crystal	symmetry	method	bulk modulus (K) [GPa]
Zn₃Al₂Te₆	R3, No. 146	r2SCAN+rVV10	38.8